| crystal | space group | functional | net moment without 4f moments [μB per formula unit] |
|---|---|---|---|
| Pm6CoBr10 | P-1, no. 2 | r2SCAN+rVV10 | 0.00 |